DFT results

Compound & Space group & Functional & Remark & Mean electron effective mass [m_e] \\
\hline
Na3Nb2BiO9 & P-3m1 & r²SCAN & - & 0.37 \\
Mg2ScTaN4 & P2/m & r²SCAN & - & 0.38 \\
SrPtF6 & Fm-3m & PBEsol & doubtful & 1.50 \\
C5H13N3O5 & P21 & r2SCAN+rVV10 & - & 8.40 \\